DFT results

Th2IrCl2 [P-3m1] by r2SCAN+rVV10 -> ionisation energy of a free-standing layer 4.31 eV, work function difference ΔΦ between the two faces of a free-standing layer 0.00 eV, calculated E_g(monolayer) − E_g(bulk) 0.00 eV, 2D magnetization M_2D of a freestanding layer 0 μB per nm², exfoliation energy 14.5 meV/Å²
1T-TiSe2 [P-3m1] by r2SCAN+D4 -> ionisation energy of a free-standing layer 5.45 eV, work function difference ΔΦ between the two faces of a free-standing layer 0.00 eV, calculated E_g(monolayer) − E_g(bulk) 0.00 eV, 2D magnetization M_2D of a freestanding layer 0 μB per nm², exfoliation energy 17.4 meV/Å²